r²SCAN run on HfCuIn (space group P63mc, #186) finished: absolute value of the nuclear quadrupole coupling constant of copper = 0.695 MHz, highest pure quadrupole resonance frequency of copper = 0.348 MHz, zz component of the In electric-field-gradient tensor in its principal axis system = 7.56 ×10²¹ V/m², η_Q(In) = 0.00, absolute value of the nuclear quadrupole coupling constant of indium = 141 MHz, highest pure quadrupole resonance frequency of indium = 23.5 MHz
r²SCAN run on Ag2RhV2S6 (space group P-1, #2) finished: absolute value of the nuclear quadrupole coupling constant of vanadium = 5.16 MHz, highest pure quadrupole resonance frequency of vanadium = 1.09 MHz
r²SCAN run on Y10Ga3Bi3 (space group P-62m, #189) finished: absolute value of the nuclear quadrupole coupling constant of bismuth = 251 MHz, highest pure quadrupole resonance frequency of bismuth = 41.4 MHz
r²SCAN+rVV10 run on NaLi2Tl3Br6 (space group C2/m, #12) finished: absolute value of the nuclear quadrupole coupling constant of lithium = 0.034 MHz, highest pure quadrupole resonance frequency of lithium = 0.018 MHz
r²SCAN run on CoPdZn2 (space group P4/mmm, #123) finished: absolute value of the nuclear quadrupole coupling constant of palladium = 64.7 MHz, highest pure quadrupole resonance frequency of palladium = 19.4 MHz, zz component of the Zn electric-field-gradient tensor in its principal axis system = -1.61 ×10²¹ V/m², η_Q(Zn) = 0.00, absolute value of the nuclear quadrupole coupling constant of zinc = 4.76 MHz, highest pure quadrupole resonance frequency of zinc = 1.43 MHz
r²SCAN run on Na4NiMn3S8 (space group R-3m, #166) finished: absolute value of the nuclear quadrupole coupling constant of manganese = 7.80 MHz, highest pure quadrupole resonance frequency of manganese = 2.07 MHz
r²SCAN+U run on Cs2LiPuCl6 (space group Fm-3m) finished: absolute value of the nuclear quadrupole coupling constant of lithium = 0.015 MHz, highest pure quadrupole resonance frequency of lithium = 0.007 MHz, zz component of the Cl electric-field-gradient tensor in its principal axis system = 4.22 ×10²¹ V/m², η_Q(Cl) = 0.04, absolute value of the nuclear quadrupole coupling constant of chlorine = 8.33 MHz, highest pure quadrupole resonance frequency of chlorine = 4.17 MHz
r²SCAN+rVV10 run on BaAlCl5 (space group C2/c) finished: absolute value of the nuclear quadrupole coupling constant of aluminum = 0.847 MHz, highest pure quadrupole resonance frequency of aluminum = 0.247 MHz
r²SCAN+U run on Sr2CoHfO6 (space group P4/mmm) finished: absolute value of the nuclear quadrupole coupling constant of cobalt = 96.5 MHz, highest pure quadrupole resonance frequency of cobalt = 20.7 MHz, zz component of the Hf electric-field-gradient tensor in its principal axis system = 28.0 ×10²¹ V/m², η_Q(Hf) = 0.00, absolute value of the nuclear quadrupole coupling constant of hafnium = 2282 MHz, highest pure quadrupole resonance frequency of hafnium = 489 MHz
r²SCAN run on MgNiCu2 (space group P4/mmm, #123) finished: absolute value of the nuclear quadrupole coupling constant of nickel = 8.71 MHz, highest pure quadrupole resonance frequency of nickel = 4.35 MHz, zz component of the Cu electric-field-gradient tensor in its principal axis system = 3.07 ×10²¹ V/m², η_Q(Cu) = 0.87, absolute value of the nuclear quadrupole coupling constant of copper = 16.3 MHz, highest pure quadrupole resonance frequency of copper = 9.12 MHz
r²SCAN run on SrRh4In2Ge4 (space group I-42m, #121) finished: absolute value of the nuclear quadrupole coupling constant of germanium = 90.0 MHz, highest pure quadrupole resonance frequency of germanium = 15.0 MHz
r²SCAN run on Sr2Pt4ZnSn3 (space group P-4m2) finished: absolute value of the nuclear quadrupole coupling constant of zinc = 11.2 MHz, highest pure quadrupole resonance frequency of zinc = 3.36 MHz